DFT results

Within r2SCAN with HSE06 band edges, antimony replacing silicon (SbSi) in Fe$_3$Al$_2$Si$_3$ (space group P$\bar{1}$, triclinic) (site 2i at 0.46 0.59 0.65) is found to have a trap level E$_t$ − E$_v$ (+1/0) of 0.42 eV and a trap depth E$_c$ − E$_t$ (+1/0) of 0.58 eV.
Within r2SCAN with HSE06 band edges, Mg on Ti's site in geikielite (MgTiO3) (space group R-3) is found to have a trap level E$_t$ − E$_v$ (-1/-2) of 1.86 eV and a trap depth E$_c$ − E$_t$ (-1/-2) of 3.45 eV.
Within HSE06, interstitial selenium (Se$_\text{i}$) in Zn$_8$Se$_7$S (space group F$\bar{4}$3m, cubic) is found to have a trap level E$_t$ − E$_v$ (+2/+1) of 0.26 eV, a trap depth E$_c$ − E$_t$ (+2/+1) of 2.20 eV, a trap level E$_t$ − E$_v$ (+1/0) of 0.36 eV and a trap depth E$_c$ − E$_t$ (+1/0) of 2.10 eV.
The complex formed by magnesium replacing aluminum and zirconium replacing aluminum (MgAl–ZrAl) in aluminum nitride was studied in r²SCAN, where its trap level E$_t$ − E$_v$ (+1/0) equals -0.14 eV and its trap level E$_t$ − E$_v$ (0/-1) equals 4.53 eV.
Within HSE06, osmium replacing silicon (OsSi) in a-O$_{0.6667}$Si$_{0.3333}$ (mean over sites) (remark: this method failed its lab check; a learned potential made the glass; HSE06 spreads holes too much in silica) is found to have a trap level E$_t$ − E$_v$ (-1/-2) of 7.07 eV and a trap depth E$_c$ − E$_t$ (-1/-2) of 0.42 eV.
Lanthanum replacing strontium (LaSr) in SrCaSn (space group Pnma, orthorhombic) was studied in HSE06, where its trap level E$_t$ − E$_v$ (+1/0) equals 0.67 eV and its trap depth E$_c$ − E$_t$ (+1/0) equals 0.00 eV.
The complex formed by carbon replacing silicon and a germanium-site vacancy (CSi–VGe) in zinc-blende SiGe (space group F$\bar{4}$3m, cubic) (an ordered alloy) was studied in r²SCAN (remark: C_Si–v_Ge(0) can rearrange into a lower defect; C_Si–v_Ge(-1) can rearrange into a lower defect), where its trap level E$_t$ − E$_v$ (0/-1) equals 0.26 eV.
An oxygen-site vacancy (VO) in barium magnesium carbonate (space group R$\bar{3}$c, rhombohedral) was studied in DD-RSH-CAM, where its trap level E$_t$ − E$_v$ (+2/0) equals 4.81 eV, its trap depth E$_c$ − E$_t$ (+2/0) equals 4.26 eV, its trap level E$_t$ − E$_v$ (0/-1) equals 7.43 eV, its trap depth E$_c$ − E$_t$ (0/-1) equals 1.64 eV, its trap level E$_t$ − E$_v$ (-1/-2) equals 8.36 eV and its trap depth E$_c$ − E$_t$ (-1/-2) equals 0.71 eV.
Within HSE06, Mg on Ga's site in CdGa4Sb4Se (space group R3m) (site 3a at 0 0 0.4) is found to have a trap level E$_t$ − E$_v$ (0/-1) of 0.03 eV and a trap depth E$_c$ − E$_t$ (0/-1) of 0.77 eV.
Mg vacancy in MgSnP2 (space group I-42d) was studied in HSE06 (remark: further charges may be stable), where its trap level E$_t$ − E$_v$ (+1/0) equals 0.86 eV, its trap depth E$_c$ − E$_t$ (+1/0) equals 1.23 eV, its trap level E$_t$ − E$_v$ (0/-2) equals 1.01 eV and its trap depth E$_c$ − E$_t$ (0/-2) equals 1.09 eV.
Within r2SCAN with HSE06 band edges, an oxygen-site vacancy (VO) in CaZrGeO$_5$ (space group P$\bar{1}$, triclinic) (site 2i at 0.07 0.66 0.87) (remark: further charges may be stable) is found to have a trap level E$_t$ − E$_v$ (+2/0) of 2.71 eV and a trap depth E$_c$ − E$_t$ (+2/0) of 2.95 eV.
Within DD-RSH-CAM, Cu on Ti's site in Pb2ZrTiO6 (space group R3m) is found to have a trap level E$_t$ − E$_v$ (+1/-2) of 0.62 eV, a trap depth E$_c$ − E$_t$ (+1/-2) of 3.74 eV, a trap level E$_t$ − E$_v$ (-2/-3) of 3.92 eV and a trap depth E$_c$ − E$_t$ (-2/-3) of 0.44 eV.
Within r2SCAN+rVV10 with HSE06 band edges, an arsenic-site vacancy (VAs) in CuAu-ordered Ga$_2$SbAs (space group P$\bar{4}$m2, tetragonal) is found to have a trap level E$_t$ − E$_v$ (-2/-3) of 0.59 eV and a trap depth E$_c$ − E$_t$ (-2/-3) of 0.07 eV.
Within HSE06, ruthenium replacing hafnium (RuHf) in a-O$_{0.6667}$Hf$_{0.3333}$ (mean over sites) (remark: this method failed its lab check; a learned potential made the glass) is found to have a trap level E$_t$ − E$_v$ (+1/0) of 1.84 eV, a trap depth E$_c$ − E$_t$ (+1/0) of 3.78 eV, a trap level E$_t$ − E$_v$ (0/-1) of 2.81 eV and a trap depth E$_c$ − E$_t$ (0/-1) of 2.80 eV.
Within r²SCAN, the complex formed by substitutional nitrogen and substitutional sulfur (NSi–SSi) in silicon is found to have a trap level E$_t$ − E$_v$ (+1/0) of 0.70 eV.
Within HSE06, Te vacancy in Cu2Al2TeS3 (space group C2) is found to have a trap level E$_t$ − E$_v$ (+2/0) of 0.58 eV, a trap depth E$_c$ − E$_t$ (+2/0) of 1.80 eV, a trap level E$_t$ − E$_v$ (0/-1) of 1.90 eV, a trap depth E$_c$ − E$_t$ (0/-1) of 0.48 eV, a trap level E$_t$ − E$_v$ (-1/-2) of 2.00 eV and a trap depth E$_c$ − E$_t$ (-1/-2) of 0.38 eV.
Within HSE06, a lanthanum-site vacancy (VLa) in La$_3$CuGeSe$_7$ (space group P6$_3$, hexagonal) is found to have a trap level E$_t$ − E$_v$ (+1/-2) of 0.61 eV, a trap depth E$_c$ − E$_t$ (+1/-2) of 1.54 eV, a trap level E$_t$ − E$_v$ (-2/-3) of 0.91 eV and a trap depth E$_c$ − E$_t$ (-2/-3) of 1.24 eV.
Within r2SCAN+rVV10 with HSE06 band edges, interstitial H in Tl2SiS3 (space group P-1) is found to have a trap level E$_t$ − E$_v$ (+1/-1) of 1.36 eV and a trap depth E$_c$ − E$_t$ (+1/-1) of 1.28 eV.
Within r2SCAN with HSE06 band edges, fluorine replacing oxygen (FO) in calcite-type scandium borate is found to have a trap level E$_t$ − E$_v$ (+1/0) of 5.32 eV and a trap depth E$_c$ − E$_t$ (+1/0) of 0.98 eV.
Te on Sb's site in K2AgSb (space group Cmcm) was studied in r2SCAN+rVV10 with HSE06 band edges, where its trap level E$_t$ − E$_v$ (+1/0) equals 1.64 eV and its trap depth E$_c$ − E$_t$ (+1/0) equals 0.05 eV.
Interstitial oxygen (O$_\text{i}$) in ilmenite magnesium metastannate was studied in r2SCAN with HSE06 band edges, where its trap level E$_t$ − E$_v$ (+2/+1) equals 0.56 eV, its trap depth E$_c$ − E$_t$ (+2/+1) equals 3.95 eV, its trap level E$_t$ − E$_v$ (+1/0) equals 1.19 eV, its trap depth E$_c$ − E$_t$ (+1/0) equals 3.32 eV, its trap level E$_t$ − E$_v$ (0/-2) equals 3.43 eV and its trap depth E$_c$ − E$_t$ (0/-2) equals 1.08 eV.
Carbon replacing oxygen (CO) in calcium dihydrogen diphosphate (space group C2/c, monoclinic) (site 4e at 0 0.53 0.25) was studied in r2SCAN with HSE06 band edges (remark: further charges may be stable), where its trap level E$_t$ − E$_v$ (+4/+2) equals 1.58 eV, its trap depth E$_c$ − E$_t$ (+4/+2) equals 6.12 eV, its trap level E$_t$ − E$_v$ (+2/0) equals 2.93 eV, its trap depth E$_c$ − E$_t$ (+2/0) equals 4.77 eV, its trap level E$_t$ − E$_v$ (0/-1) equals 3.15 eV and its trap depth E$_c$ − E$_t$ (0/-1) equals 4.54 eV.
Within r2SCAN with HSE06 band edges, a phosphorus-site vacancy (VP) in BaPt$_2$P$_3$ (space group P2$_1$/c, monoclinic) (site 4e at 0.07 0.12 0.57) (remark: further charges may be stable) is found to have a trap level E$_t$ − E$_v$ (+3/+1) of 0.21 eV and a trap depth E$_c$ − E$_t$ (+3/+1) of 0.26 eV.
Antisite oxygen on the nitrogen sublattice (ON) in Ba$_3$ZnON$_2$ (space group P4/mmm, tetragonal) was studied in HSE06 (remark: further charges may be stable), where its trap level E$_t$ − E$_v$ (+1/0) equals 1.29 eV and its trap depth E$_c$ − E$_t$ (+1/0) equals 0.00 eV.
Iron replacing silicon (FeSi) in a-O$_{0.5556}$Na$_{0.2222}$Si$_{0.2222}$ (mean over sites) was studied in r²SCAN (remark: the same calculation in HSE06 failed its lab check; a learned potential made the glass), where its trap level E$_t$ − E$_v$ (+1/0) equals 0.16 eV, its trap level E$_t$ − E$_v$ (0/-1) equals 1.50 eV and its trap level E$_t$ − E$_v$ (-1/-2) equals 3.83 eV.
Within HSE06, S on P's site in SrPTe3 (space group P21/c) is found to have a trap level E$_t$ − E$_v$ (+1/-1) of 1.23 eV, a trap depth E$_c$ − E$_t$ (+1/-1) of 0.62 eV, a trap level E$_t$ − E$_v$ (-1/-2) of 1.70 eV, a trap depth E$_c$ − E$_t$ (-1/-2) of 0.15 eV, a trap level E$_t$ − E$_v$ (-2/-3) of 1.71 eV and a trap depth E$_c$ − E$_t$ (-2/-3) of 0.14 eV.
Within r2SCAN with HSE06 band edges, an interstitial hydrogen atom (H$_\text{i}$) in Sr$_2$CuGaO$_3$S (space group P4/nmm, tetragonal) is found to have a trap level E$_t$ − E$_v$ (+1/-1) of 1.27 eV and a trap depth E$_c$ − E$_t$ (+1/-1) of 0.79 eV.
Within HSE06, the complex formed by antisite silicon on the nitrogen sublattice and a nitrogen-site vacancy (SiN–VN) in beta-silicon nitride is found to have a trap level E$_t$ − E$_v$ (+3/+2) of 0.10 eV, a trap depth E$_c$ − E$_t$ (+3/+2) of 5.68 eV, a trap level E$_t$ − E$_v$ (+2/+1) of 1.73 eV, a trap depth E$_c$ − E$_t$ (+2/+1) of 4.05 eV, a trap level E$_t$ − E$_v$ (+1/0) of 1.84 eV and a trap depth E$_c$ − E$_t$ (+1/0) of 3.93 eV.
Antimony replacing germanium (SbGe) in K$_2$GeSe$_3$ (space group P$\bar{1}$, triclinic) was studied in DD-RSH-CAM, where its trap level E$_t$ − E$_v$ (+1/0) equals 2.00 eV, its trap depth E$_c$ − E$_t$ (+1/0) equals 1.64 eV, its trap level E$_t$ − E$_v$ (0/-1) equals 2.16 eV and its trap depth E$_c$ − E$_t$ (0/-1) equals 1.48 eV.
Within DD-RSH-CAM, interstitial vanadium in scandium vanadate (space group Cmcm, orthorhombic) is found to have a trap level E$_t$ − E$_v$ (+4/+3) of 2.30 eV, a trap depth E$_c$ − E$_t$ (+4/+3) of 3.96 eV, a trap level E$_t$ − E$_v$ (+3/+2) of 2.99 eV, a trap depth E$_c$ − E$_t$ (+3/+2) of 3.27 eV, a trap level E$_t$ − E$_v$ (+2/0) of 3.55 eV and a trap depth E$_c$ − E$_t$ (+2/0) of 2.70 eV.
Carbon replacing oxygen (CO) in α-platinum(IV) oxide (space group P6$_3$mc, hexagonal) (site 2b at 1/3 2/3 0.39) was studied in HSE06 (remark: further charges may be stable), where its trap level E$_t$ − E$_v$ (0/-1) equals 2.16 eV and its trap depth E$_c$ − E$_t$ (0/-1) equals 0.89 eV.
Interstitial vanadium in β-silver metavanadate (space group Cm, monoclinic) was studied in DD-RSH-CAM (remark: further charges may be stable), where its trap level E$_t$ − E$_v$ (+1/0) equals 2.01 eV.